Calculations on Mg2VRh3 [Cmmm] with r2SCAN yield a mean net atomic charge of Mg from Bader analysis of 1.59 e, a mean net atomic charge of V from Bader analysis of 1.24 e and a mean net atomic charge of Rh from Bader analysis of -1.47 e.

With r²SCAN+rVV10, we obtain for Cmcm ZrSi2(010) on Fm-3m VN(100) an ideal work of separation (W_sep) of 2.40 J/m^2 and a shortest nearest-neighbor distance across the interface of 2.17 Å.

Calculations on a SrF2(110) (Fm-3m)/Mg2NF(001) (I41/amd) junction, coincidence cell 3 with r²SCAN+rVV10 with HSE06 band edges yield a hole barrier from the film into the substrate of -4.86 eV and an electron barrier from the substrate into the film of 0.534 eV.

With r2SCAN, we obtain for cotunnite HfO2 [Pnma] a mean net atomic charge of Hf from Bader analysis of 2.71 e and a mean net atomic charge of O from Bader analysis of -1.36 e.

With r2SCAN, we obtain for Ca3La3Pd4 [Amm2] an ε_2^inter(3 eV) of 8.9 and an ε_2^inter(5 eV) of 6.2.

Calculations on Ca2HfTiAs4 [P2/m] with r2SCAN yield a C11 of 143 GPa, a C12 of 39.0 GPa, a C13 of 51.1 GPa, a C22 of 143 GPa, a C23 of 51.6 GPa and a C33 of 132 GPa.

With r2SCAN, we obtain for Sc2CoNiGa [Imm2] a magnetic moment per atom of 0.00 μ_B/atom.

Calculations on LiBaLaS3 [Pnma] with r2SCAN yield a principal EFG component V_zz at the Li site of 0.111 ×10²¹ V/m², an asymmetry parameter η of the Li EFG tensor of 0.32, an unsigned quadrupole coupling constant (QCC) of Li of 0.107 MHz, a highest NQR transition frequency for Li of 0.055 MHz, a principal EFG component V_zz at the Ba site of 2.58 ×10²¹ V/m² and an asymmetry parameter η of the Ba EFG tensor of 0.05.

Calculations on Hf2AuGa3 [Cm] with r2SCAN yield an enthalpy of formation of -0.51 eV per atom.

Calculations on PbInPuBr6 [P-31c] with r²SCAN+U yield a Pu atomic magnetic moment μ(Pu) of 4.82 Bohr magnetons.

Calculations on CuAu-ordered CuAlSe2 (-0.8% uniaxial deformation along [110]) with LDA (remark: without LO-TO splitting) yield a highest phonon wavenumber at q = 0 (without LO–TO splitting) of 381 cm⁻¹.

With r²SCAN+rVV10, we obtain for Sr10Bi3Sb3 [P-62m] a minimum strontium–bismuth bond distance d_min of 3.29 Å and a minimum strontium–antimony bond distance d_min of 3.29 Å.